At the vdW-DF3-opt1 level, CuPt-ordered InGaAs2 (R3m) (remark: doubtful: it includes the strain energy of another functional's geometry) shows an energy relative to the P3m1 phase of -11.74 meV per atom.